tetragonal Pb₂ZnSnTe₄ (P4/mmm); r²SCAN; cell volume V: 254.7 Å³; number of atoms in the cell: 8; volume per atom: 31.84 Å³
tetragonal InAl₂As₃ (I-4m2); PET-MAD-S 1.6+D3(BJ) (machine-learned potential); cell volume V (Z = 2): 291.2 Å³; volume per atom: 24.27 Å³
rhombohedral Li₄SrBi₂ (R-3m); r2SCAN+rVV10; cell volume V (hexagonal axes, 21 atoms): 509.4 Å³; volume per atom: 24.26 Å³
monoclinic B₈N₂AsP₃Sb₂ (C2); SevenNet-0 (machine-learned potential); cell volume V (Z = 2): 385.1 Å³